formula, symmetry, case, functional, remark, result
Bi1 In1 O2, P6_3/mmc, "neutral indium-site vacancy, In-rich chemical potentials", r2SCAN, -, unrelaxed formation energy 5.60 eV
La6 Sb2 Zn1, P-62m, "neutral lanthanum-site vacancy, Wyckoff site 3g, x = 0.76, y = 0, z = 0.5, lanthanum-rich environment", r2SCAN+rVV10, -, unrelaxed formation energy 2.01 eV; change of net moment -4.9 μB
Be13 Tm1, Fm-3c, "neutral beryllium-site vacancy, Wyck. 8b, frac. coords. 0 0 0, Be-rich environment", r2SCAN, -, unrelaxed formation energy 0.98 eV
Ag2 Cd1 Si1 Te4, I-42m, "neutral cadmium-site vacancy, Cd-rich chemical potentials", r2SCAN+rVV10, -, unrelaxed formation energy 2.16 eV
Au1 Ge1 La1, P6_3mc, "neutral germanium-site vacancy, Ge-rich chemical potentials", r2SCAN, -, unrelaxed formation energy 2.51 eV
Fe1 Pd2 Se2, Ibam, "neutral iron-site vacancy, Fe-rich chemical potentials", r2SCAN, -, unrelaxed formation energy 0.73 eV; change of net moment 1.9 μB
C1 N3 Zr4, Pm-3m, "neutral zirconium-site vacancy, 1a position, fractional coordinates 0, 0, 0, zirconium-rich environment", r2SCAN, -, unrelaxed formation energy 4.17 eV; change of net moment 0.0 μB
BiSiTe3, P-31m, "neutral Si vacancy, Si-rich", r2SCAN+rVV10, -, unrelaxed formation energy 3.41 eV; change of net moment 0.0 μB
brownmillerite-type Ca2MnAlO5, -, "neutral aluminum-site vacancy, Al-rich chemical potentials", r2SCAN+U, -, unrelaxed formation energy 12.15 eV; change of net moment -3 μB
A15 Nb3Sn, Pm-3n, "neutral Sn vacancy, Sn-rich", r2SCAN, ends as Nb on Sn's site beside a vacancy of Nb, unrelaxed formation energy 4.61 eV
Ca1 F7 P1, P-1, "neutral phosphorus-site vacancy, P-rich chemical potentials", r2SCAN, -, unrelaxed formation energy 21.37 eV; change of net moment 1 μB
As1 Be1 P1 Sn1, I2_12_12_1, "neutral arsenic-site vacancy, As-rich chemical potentials", r2SCAN, -, unrelaxed formation energy 2.91 eV; change of net moment 1 μB
La5 Si3, I4/mcm, "neutral lanthanum-site vacancy, Wyckoff 4c, x = 0, y = 0, z = 0, lanthanum-rich", r2SCAN, -, unrelaxed formation energy 1.46 eV; change of net moment -4.1 μB
Ba3 In2 O11 Zn5, F-43m, "neutral oxygen-site vacancy, Wyck. 4b, frac. coords. 0.5 0.5 0.5, O-rich environment", r2SCAN, -, unrelaxed formation energy 4.28 eV; change of net moment 0.0 μB
Be1 P2 Sn1, I-42d, "neutral phosphorus-site vacancy, P-rich chemical potentials", r2SCAN, -, unrelaxed formation energy 2.99 eV; change of net moment 1 μB
Cu4SiP8, I41/a, "neutral Cu vacancy, Cu-rich", r2SCAN, -, unrelaxed formation energy 1.23 eV